DFT results

Compound  Space group  Method  Remark  Energy of mixing from Sn3Ge4Si3 and Sn3Ge4C3 in the R3m structure [meV/atom]
Sn<sub>6</sub>Ge<sub>8</sub>SiC<sub>5</sub>  Pm  RPBE  doubtful: it includes the strain energy of another functional's geometry  48.41